Calculated properties

1. InGeSe [R-3m, #166], F substitutional on Se (F_Se): r2SCAN+rVV10 with HSE06 band edges transition level above valence band (+1/-1) 0.56 eV, transition level below conduction band (+1/-1) 0.19 eV
2. polar orthorhombic hafnium oxide [Pca2_1, #29], Sr substitutional on Hf neighboring a Ta substitutional on Hf (Sr_Hf–Ta_Hf): PBE0 (remark: some electrons of Sr_Hf–Ta_Hf(-5) may be the host's own; Sr_Hf–Ta_Hf(-5) may not be converged; some electrons of Sr_Hf–Ta_Hf(-6) may be the host's own; Sr_Hf–Ta_Hf(-6) may not be converged) transition level above valence band (-5/-6) 6.32 eV